Compound & Symmetry & Theory & Result \\
\hline
hexagonal YZn3N3 & P63/mmc & PBEsol & Hill-averaged shear modulus G_H 87.64 GPa; VRH-averaged elastic modulus E 221.6 GPa; stiffness matrix element C11 297.6 GPa; stiffness matrix element C12 113.0 GPa \\
monoclinic IrAuS4 & P2/m & r²SCAN & Hill-averaged shear modulus G_H 49.73 GPa; VRH-averaged elastic modulus E 120.3 GPa; polycrystalline Poisson's ratio ν (Hill average) 0.210; polycrystalline longitudinal sound velocity 4.231 km s⁻¹; aggregate shear-wave velocity V_S 2.565 km s⁻¹ \\
monoclinic Li3MgPd4Zn4 & Cm & SevenNet-l3i5 (machine-learned potential) & Hill-averaged shear modulus G_H 28.24 GPa; VRH-averaged elastic modulus E 76.95 GPa; polycrystalline Poisson's ratio ν (Hill average) 0.363; polycrystalline longitudinal sound velocity 4.347 km s⁻¹; aggregate shear-wave velocity V_S 2.018 km s⁻¹; Debye temperature derived from elastic moduli 276.8 K \\
monoclinic TlHfS2F & P21/m & SevenNet-l3i5 (machine-learned potential) & Hill-averaged shear modulus G_H 11.77 GPa; VRH-averaged elastic modulus E 31.01 GPa; polycrystalline Poisson's ratio ν (Hill average) 0.318; polycrystalline longitudinal sound velocity 2.637 km s⁻¹; aggregate shear-wave velocity V_S 1.363 km s⁻¹; Debye temperature derived from elastic moduli 156.6 K \\
roquesite (CuInS2) & - & r²SCAN & Hill-averaged shear modulus G_H 27.24 GPa; VRH-averaged elastic modulus E 72.80 GPa; stiffness matrix element C11 95.12 GPa; stiffness matrix element C12 63.39 GPa; stiffness matrix element C13 63.51 GPa; stiffness matrix element C33 95.38 GPa \\
trigonal BaPbTeO6 & P312 & MACE-MPA-0 (machine-learned potential) & Hill-averaged shear modulus G_H 30.78 GPa; VRH-averaged elastic modulus E 81.08 GPa; stiffness matrix element C11 158.6 GPa; stiffness matrix element C12 86.97 GPa; stiffness matrix element C13 32.97 GPa; stiffness matrix element C33 91.50 GPa \\
rhombohedral Al7N2P5 & R3m & PBEsol & Hill-averaged shear modulus G_H 44.79 GPa; VRH-averaged elastic modulus E 116.9 GPa; stiffness matrix element C11 154.2 GPa; stiffness matrix element C12 70.00 GPa; stiffness matrix element C13 59.33 GPa \\
orthorhombic TaV5Pd4 & Cmmm & PET-MAD-S 1.6 (machine-learned potential) & Hill-averaged shear modulus G_H 56.30 GPa; VRH-averaged elastic modulus E 152.0 GPa; highest Γ-point phonon frequency of the simulation cell 280.3 1/cm; mixing energy relative to Ta3Pd2 and V3Pd2 in the I4/mmm structure 49.25 meV atom⁻¹; polycrystalline Poisson's ratio ν (Hill average) 0.350; polycrystalline longitudinal sound velocity 4.962 km s⁻¹ \\
rhombohedral GaAlNP & R3m & MACE-MPA-0 (machine-learned potential) & Hill-averaged shear modulus G_H 42.84 GPa; VRH-averaged elastic modulus E 110.7 GPa; stiffness matrix element C11 144.6 GPa; stiffness matrix element C12 58.55 GPa; stiffness matrix element C13 49.80 GPa; stiffness matrix element C33 195.1 GPa \\
rhombohedral BaPdAu2 & R-3m & PET-MAD-S 1.6 (machine-learned potential) & Hill-averaged shear modulus G_H 21.33 GPa; VRH-averaged elastic modulus E 57.09 GPa; stiffness matrix element C11 116.5 GPa; stiffness matrix element C12 56.63 GPa; stiffness matrix element C13 24.71 GPa; stiffness matrix element C33 95.48 GPa \\
orthorhombic MoNi2 & Cmcm & MACE-MPA-0 (machine-learned potential) & Hill-averaged shear modulus G_H 80.79 GPa; VRH-averaged elastic modulus E 217.7 GPa; polycrystalline Poisson's ratio ν (Hill average) 0.348; polycrystalline longitudinal sound velocity 6.041 km s⁻¹; aggregate shear-wave velocity V_S 2.920 km s⁻¹; Debye temperature derived from elastic moduli 421.4 K \\